With DFT-r2SCAN, we obtain for Ni3Sn with Cu on 4 of 18 Ni sites and In on 3 of 6 Sn sites a ΔV/V on formation from the elements of -13.46 %, a ΔHf of -0.1021 eV/atom and a signed distance to the convex hull of competing phases (negative if stable) of 0.0366 eV/atom.
Calculations on AuGa with Pd substituted for 3 of the 12 Au atoms with DFT-r2SCAN yield a ΔV/V on formation from the elements of -5.18 %, a ΔHf of -0.339 eV/atom and a signed distance to the convex hull of competing phases (negative if stable) of -0.0092 eV/atom.
Calculations on AuSn4 with Sb substituted for 2 of the 16 Sn atoms with DFT-r2SCAN yield a ΔV/V on formation from the elements of 1.02 %, a ΔHf of -0.0587 eV/atom and a signed distance to the convex hull of competing phases (negative if stable) of 0.052 eV/atom.
Calculations on doubly substituted AuIn2 (Au → Pd at 3 of 7 Au sites, In → Ga at 3 of 14 In sites) with DFT-r2SCAN yield a ΔV/V on formation from the elements of -0.81 %, a ΔHf of -0.3639 eV/atom and a signed distance to the convex hull of competing phases (negative if stable) of 0.0210 eV/atom.
Calculations on CuGa2 with Sb on 3 of 14 Ga sites with DFT-r2SCAN (remark: it fails the test of stability) yield a ΔV/V on formation from the elements of -6.65 %, a ΔHf of 0.0173 eV/atom and a signed distance to the convex hull of competing phases (negative if stable) of 0.16 eV/atom.
With DFT-r2SCAN, we obtain for PtAl with Zn on 1 of 12 Pt sites and Pb on 1 of 12 Al sites (remark: it fails the test of stability) a ΔV/V on formation from the elements of -5.97 %, a ΔHf of -0.904 eV/atom and a signed distance to the convex hull of competing phases (negative if stable) of 0.12 eV/atom.
Calculations on Cu3Al with Ag on 9 of 18 Cu sites and Sn on 2 of 6 Al sites with DFT-r2SCAN (remark: it fails the test of stability) yield a ΔV/V on formation from the elements of -3.90 %, a ΔHf of -0.0430 eV/atom and a signed distance to the convex hull of competing phases (negative if stable) of 0.086 eV/atom.
With DFT-r2SCAN, we obtain for Pd7Ga3 with Fe substituted for 6 of the 14 Pd atoms (remark: it fails the test of stability) a ΔV/V on formation from the elements of -8.91 %, a ΔHf of -0.3341 eV/atom and a signed distance to the convex hull of competing phases (negative if stable) of 0.1277 eV/atom.